Computed values

r2SCAN meta-GGA predicts that Ra3HgNb2O9 (P-3m1) has an energy above hull (E_hull) of 8 meV per atom, a cohesive energy of 5.63 eV/atom, a volumetric mass density of 8.71 g cm⁻³ and a formation energy E_f calculated with spin–orbit coupling (SOC) of -2.737 eV/atom. r²SCAN+rVV10 gives C₂₆H₃₆MnN₂O₁₄ (P1̄, triclinic) an energy above hull (E_hull) of 146 meV per atom, a cohesive energy of 4.76 eV/atom and a volumetric mass density of 1.58 g cm⁻³. r2SCAN meta-GGA predicts that KSb(PO₄)₂ (R3̄, rhombohedral) has an energy above hull (E_hull) of 0.0 meV per atom, a cohesive energy of 4.92 eV/atom, a volumetric mass density of 3.47 g cm⁻³ and a formation energy E_f calculated with spin–orbit coupling (SOC) of -2.170 eV/atom. r2SCAN meta-GGA predicts that NbVO₅ (Pnma, orthorhombic) has an energy above hull (E_hull) of 0.0 meV per atom, a cohesive energy of 6.33 eV/atom and a volumetric mass density of 3.22 g cm⁻³. In experiments on Tl2Cu(SeO4)2·6H2O (P21/c), the density is 3.94 g/cm³ (monoclinic, single crystal). r²SCAN+U predicts that Tutton salt Tl₂Cu(SeO₄)₂·6H₂O has an energy above hull (E_hull) of 0.0 meV per atom, a volumetric mass density of 4.05 g cm⁻³ and a formation energy E_f calculated with spin–orbit coupling (SOC) of -1.016 eV/atom. r2SCAN meta-GGA gives Sr₃Lu₂O₅Br₂ (I4/mmm, tetragonal) an energy above hull (E_hull) of 55 meV per atom, a cohesive energy of 5.76 eV/atom and a volumetric mass density of 6.18 g cm⁻³. As measured, K2FeF5 (orthorhombic, Pn2_1a, Pna21) has a density of 3.16 g/cm³ (measured density). r²SCAN+U predicts that K₂FeF₅ (C2/m, monoclinic) has an energy above hull (E_hull) of 0.0 meV per atom and a volumetric mass density of 3.19 g cm⁻³. r2SCAN meta-GGA gives Ca₁₁InP₉ (Iba2, orthorhombic) an energy above hull (E_hull) of 0.0 meV per atom, a cohesive energy of 3.95 eV/atom and a volumetric mass density of 2.84 g cm⁻³. r²SCAN+rVV10 predicts that K2CaI4 (Pbam) has an energy above hull (E_hull) of 6 meV per atom, a cohesive energy of 3.17 eV/atom, a volumetric mass density of 3.55 g cm⁻³ and a formation energy E_f calculated with spin–orbit coupling (SOC) of -1.746 eV/atom. r²SCAN+U+rVV10 gives Cs3Na3MnCl8 (R-3m) an energy above hull (E_hull) of 77 meV per atom and a volumetric mass density of 2.94 g cm⁻³. r2SCAN meta-GGA gives SbO(PO₄) (Fddd, orthorhombic) an energy above hull (E_hull) of 45 meV per atom, a cohesive energy of 4.77 eV/atom, a volumetric mass density of 4.49 g cm⁻³ and a formation energy E_f calculated with spin–orbit coupling (SOC) of -1.888 eV/atom. r2SCAN meta-GGA gives KEuPdO₃ (C2/m, monoclinic) an energy above hull (E_hull) of 0.0 meV per atom, a cohesive energy of 4.55 eV/atom and a volumetric mass density of 6.28 g cm⁻³. r²SCAN+rVV10 gives Rb2AcUS4 (P2/m) an energy above hull (E_hull) of 13 meV per atom, a cohesive energy of 4.93 eV/atom, a volumetric mass density of 5.18 g cm⁻³ and a formation energy E_f calculated with spin–orbit coupling (SOC) of -1.936 eV/atom. r²SCAN+U predicts that Sr2CoMoO6 (C2/m) has an energy above hull (E_hull) of 0.0 meV per atom and a volumetric mass density of 5.71 g cm⁻³. Measurements on GeS (Pnma) find a cohesive energy of 715 kJ/mol, or 3.71 eV per atom (heats of formation). Measurements on GeS (amorphous) find a density of 3.31 g/cm³ (red-brown form, specific gravity). r²SCAN+rVV10 gives germanium monosulfide (Cmcm, orthorhombic) an energy above hull (E_hull) of 88 meV per atom, a cohesive energy of 3.78 eV/atom and a volumetric mass density of 4.33 g cm⁻³. r²SCAN+U predicts that BaCeCl5 (C2/c) has an energy above hull (E_hull) of 3 meV per atom and a volumetric mass density of 3.94 g cm⁻³.